* BaAu2P4 in Fddd, (001) surface, ending in half a plane of Ba over 2 P, from the bulk band edges: DFT-HSE06 VBM depth below vacuum 2.55 eV
* strontium zirconium selenide (SrZrSe$_3$) in Pnma, (010) slab, d$_{slab}$ = 7.9 Å: DFT-r2SCAN VBM depth below vacuum 5.58 eV
* Ag1 Al1 Se1 Te1 in I2$_1$2$_1$2$_1$, (011) slab, outermost layer Ag, subsurface Te, from the bulk band edges: DFT-HSE06 VBM depth below vacuum 5.86 eV
* As1 F1 O4 Ti1 in C2/c, (111) slab, outermost layer O, subsurface F and AsO, from the bulk band edges: DFT-r2SCAN VBM depth below vacuum 9.74 eV
* Bi10O12(SeO4)3 in C2, (100) surface, ending in BiO over O, from the bulk band edges: DFT-r2SCAN VBM depth below vacuum 6.40 eV
* Mo1 O4 Sr2 in Pbca, (100) slab, outermost layer a half layer of O, subsurface Sr$_2$MoO$_2$, from the bulk band edges: r2SCAN+U VBM depth below vacuum 3.76 eV
* PbSb2O6-type SrSb2O6 in P-31m, (0001) surface, ending in half a plane of Sr over 3 O, from the bulk band edges: DFT-r2SCAN VBM depth below vacuum 5.22 eV
* cesium dinitramide (CsN$_3$O$_4$) in Pca2$_1$, (110) slab, outermost layer Cs, subsurface O and Cs, from the bulk band edges: DFT-HSE06 VBM depth below vacuum 7.08 eV